γ-sodium molybdate by r2SCAN shifted to the HSE06 gap => optical absorption edge at 1 μm⁻¹ (direct transitions only) 5.93 eV, calculated energy difference ΔE (absorption onset minus band gap) 0.27 eV, optical absorption edge at 10 μm⁻¹ (direct transitions only) 6.09 eV, direct optical absorption coefficient α at λ = 589 nm 0.00 per μm, ideal solar cell efficiency for a 0.5 μm thick absorber with direct absorption only 0.0 %
LaCoAl4Ge2 [R-3m] by DFT (PBEsol) => calculated band gap 0.00 eV